Computed values

Within r²SCAN, Sr2MgPt3Sb4 (P-4m2) is found to have a N_4d(EF) of Sr in states/(eV·Sr atom) of 0.16, a N_5d(EF) of Pt in states/(eV·Pt atom) of 0.24, a N_5s(EF) of Sb in states/(eV·Sb atom) of 0.029 and a N_5p(EF) of Sb in states/(eV·Sb atom) of 0.29.
Holes in the valence band of trigonal InO6TeY (#163) was studied in HSE06 with spin–orbit coupling (remark: The holes are so heavy that they may hop rather than move in bands, which the calculation assumes), where its 600 K Seebeck coefficient when doped to 1e+18 carriers per cubic centimeter equals 883 uV/K, its 600 K Seebeck coefficient when doped to 1e+19 carriers per cubic centimeter equals 684 uV/K, its 600 K Seebeck coefficient when doped to 1e+20 carriers per cubic centimeter equals 486 uV/K and its 600 K Seebeck coefficient when doped to 1e+21 carriers per cubic centimeter equals 289 uV/K.